## InGaZnO$_4$ (IGZO) [P2/m], Al-Si pair (AlGa–SiGa), modeled as an ordered alloy
DFT-HSE06 results
magnetic moment (q = +1): 0 μ_B

## Ca$_3$N$_2$ (calcium nitride) [C2/m]
DFT-r2SCAN results
stiffness matrix element C$_{11}$: 101 GPa
stiffness matrix element C$_{12}$: 65.1 GPa
stiffness matrix element C$_{13}$: 48.0 GPa
stiffness matrix element C$_{22}$: 140 GPa
stiffness matrix element C$_{23}$: 33.5 GPa
stiffness matrix element C$_{33}$: 145 GPa

## BaPd$_2$SbP [I4/mmm], (001) face, top layer a half layer of Ba, then Pd and, on the other side, top layer a half layer of Ba, then Sb
DFT-r2SCAN results
averaged surface energy E$_{surf}$: 0.84 J/m2
average of the principal surface stresses (mean of both faces, tension positive): 0.1 N/m

## LiInMo3O8 [P3m1], interstitial H, in the growth that favours it most
r²SCAN with HSE06 band edges results
defect formation energy of the +1 charge state for E$_F$ at the valence band edge: -0.18 eV
defect formation energy of the 0 charge state for E$_F$ at the valence band edge: 1.02 eV
defect formation energy of the -1 charge state for E$_F$ at the valence band edge: 3.38 eV

## AuScSnTe$_3$ [P2$_1$/m]
r²SCAN+rVV10 results
average electron effective mass: 0.39 m_e

## Ga$_2$TaSbO$_8$ [Cmmm], free holes
HSE06 + spin-orbit coupling results
S (600 K, doping 1e+18 cm⁻³): 647 μV K⁻¹
S (600 K, doping 1e+19 cm⁻³): 449 μV K⁻¹
S (600 K, doping 1e+20 cm⁻³): 256 μV K⁻¹
S (600 K, doping 1e+21 cm⁻³): 105 μV K⁻¹

## ScAuZnGa [F$\bar{4}$3m]
DFT-r2SCAN results
formation enthalpy: -0.50 eV per atom

## Hf3Co4As4 [Pm]
DFT-r2SCAN results
total spin magnetic moment with spin-orbit coupling: 3.46 μB per formula unit

## ordered Hf$_{0.75}$Ti$_{0.25}$S$_2$, two-dimensional crystal, constrained to the Hf$_3$TiSe$_8$ lattice
HISS results
electron affinity: 5.33 eV

## K3NpSb2Te6 [C2/m]
r²SCAN+rVV10 results
calculated minimum direct band gap: 1.46 eV
bandgap calculated with spin–orbit coupling (SOC): 1.10 eV

## CoCl$_2$·H$_2$O [Pna2$_1$]
r²SCAN+U+rVV10 results
remark: has imaginary modes; without LO-TO splitting
maximum zone-center phonon frequency (no LO-TO splitting): 3639 cm^-1

## Y$_3$Zn$_2$Si$_4$ [C2/m], (110) face, film 11.3 angstroms in thickness
vdW-DF2 results
electronic density of states near the Fermi level (within about 0.2 eV): 0.471 states/eV per atom

## ZnSi$_2$P$_3$ [Imm2]
DFT-r2SCAN results
wavelength of the reflectance dip: 600 nm
reflectance at the dip: 28 %

## FeGa$_3$ (iron trigallide) [P4$_2$/mnm], substitutional Si on the Ga site (SiGa), lattice site 8j, frac. coords. 0.34 0.34 0.26, grown under conditions where the defect forms most readily
r²SCAN with HSE06 band edges results
formation energy for E$_F$ in the middle of the band gap: 0.16 eV

## CrHfN [P4/nmm]
DFT-r2SCAN results
bare plasma frequency ω$_{pl}$: 3.67 eV
root-mean-square Fermi velocity: 3.79 ×10⁵ m/s
resistivity–mean free path product (ρλ): 16.6 ×10⁻¹⁶ Ω m²
lowest free-carrier plasma energy: 1.13 eV
ω$_p$,max: 4.42 eV
ρλ product along the best axis: 11.4 ×10⁻¹⁶ Ω m²

## Sr$_3$InRhO$_6$ [R$\bar{3}$c], H at an interstitial site (H$_{\mathrm{i}}$), under the most favorable growth conditions for the defect
r²SCAN with HSE06 band edges results
formation energy for E$_F$ in the middle of the band gap: 1.47 eV